{"compound": "Ni5Cu2Be5Zn2 intermetallic", "space_group": "#123", "method": "r2SCAN", "phonon-limited resistivity at 300 K along the best direction in r2SCAN [μΩ cm]": 5.86, "ratio of the highest to the lowest resistivity by direction in r2SCAN": 1.23, "phonon-limited resistivity at 77 K by Ziman's formula [μΩ cm]": 0.68, "rise of the phonon-limited resistivity with temperature at 300 K in r2SCAN [% per K]": 0.412, "Drude lifetime of the electrons at 300 K in r2SCAN [fs]": 24.1, "plasma energy in r2SCAN [eV]": 5.70}
{"compound": "Ti2ScB4C", "space_group": "#194", "method": "r2SCAN", "phonon-limited resistivity at 300 K along the best direction in r2SCAN [μΩ cm]": 10.17}